Task: estimate the r2SCAN result for CaAuIn in P6̄m2.
Answer: N(E_F) including spin-orbit coupling 0.41 per eV per atom

Task: estimate the r2SCAN result for Ca₇Au₃ in P6₃mc.
Answer: N(E_F) including spin-orbit coupling 0.67 per eV per atom